Calculated properties

r²SCAN gives calcium iron nickel germanide (Ca2FeNi3Ge4) [P-4m2] a distance between the nearest nickel and germanium atoms of 2.38 angstrom, a distance between the nearest iron and germanium atoms of 2.42 angstrom and a distance between the nearest calcium and nickel atoms of 3.10 angstrom.
r²SCAN gives hafnium indium boride (Hf2InB2) [Cmmm] a shortest B–B distance of 1.72 angstrom, a distance between the nearest hafnium and boron atoms of 2.41 angstrom and a shortest In–In distance of 3.11 angstrom.
r²SCAN predicts that ditungsten carbide (W2C) [Pnnm] has a distance between the nearest tungsten and carbon atoms of 2.11 angstrom.
r²SCAN gives LiScP2O7 [P21] a distance between the nearest phosphorus and oxygen atoms of 1.50 angstrom, a distance between the nearest lithium and oxygen atoms of 1.95 angstrom and a distance between the nearest scandium and oxygen atoms of 2.03 angstrom.